{"formula": "Y₂RuAuGa₄", "sg": "Amm2", "xc": "r2SCAN", "per-atom electron population of the occupied Y(4d) states": 2.1, "centroid of the occupied Y 4d PDOS (E_F = 0) [eV]": -2.51, "per-atom electron population of the occupied Ru(4d) states": 7.5, "centroid of the occupied Ru 4d PDOS (E_F = 0) [eV]": -1.78, "per-atom electron population of the occupied Au(5d) states": 9.4, "centroid of the occupied Au 5d PDOS (E_F = 0) [eV]": -5.54}
{"formula": "RaAl₂Sb₂O₇", "sg": "R32", "xc": "r2SCAN", "energy separation between the two highest valence bands [eV]": 0.57}
{"formula": "Hf2Pt3Au", "sg": "P4mm", "xc": "r2SCAN", "second-order elastic constant C11 [GPa]": 259, "second-order elastic constant C12 [GPa]": 185, "second-order elastic constant C13 [GPa]": 146, "second-order elastic constant C33 [GPa]": 333, "second-order elastic constant C44 [GPa]": 76.9, "second-order elastic constant C66 [GPa]": 128}
{"formula": "AgZn₂GaSe₄", "sg": "I-42m", "case": "conduction electrons", "xc": "r2SCAN+SOC", "Seebeck coefficient (1e+18 cm⁻³ doping, 300 K) [μV K⁻¹]": -221, "Seebeck coefficient (1e+19 cm⁻³ doping, 300 K) [μV K⁻¹]": -75, "Seebeck coefficient (1e+20 cm⁻³ doping, 300 K) [μV K⁻¹]": -22}
{"formula": "RbAuF₆", "sg": "R-3m", "xc": "LDA", "direction-averaged optical dielectric constant": 2.484, "isotropically averaged refractive index n(λ → ∞)": 1.576, "n_e − n_o": 0.038, "lowest zone-centre optic mode frequency (negative when imaginary) [cm^-1]": -66.15}
{"formula": "film of tetragonal TlInTe₂(110) on tetragonal LuVO₄(100)", "xc": "r2SCAN+rVV10 with HSE06 band edges", "valence band offset of TlInTe₂ with respect to LuVO₄ [eV]": 3.93, "conduction band offset of TlInTe₂ with respect to LuVO₄ [eV]": 0.42}
{"formula": "NiSi contact to InAlAs₂(001)", "xc": "r2SCAN with HSE06 band edges", "remark": "this method failed a lab check: a barrier's change between two contacts on one III–V crystal; this method failed a lab check: a barrier's change between two nitrides or other such compounds on Si or Ge", "n-type barrier height [eV]": 0.611, "p-type barrier height [eV]": 0.749}
{"formula": "Ba2ZnMoO6", "sg": "Fm-3m", "case": "holes", "xc": "r2SCAN+SOC", "Seebeck coefficient (1e+18 cm⁻³ doping, 900 K) [μV K⁻¹]": 856, "Seebeck coefficient (1e+19 cm⁻³ doping, 900 K) [μV K⁻¹]": 658, "Seebeck coefficient (1e+20 cm⁻³ doping, 900 K) [μV K⁻¹]": 459, "Seebeck coefficient (1e+21 cm⁻³ doping, 900 K) [μV K⁻¹]": 262}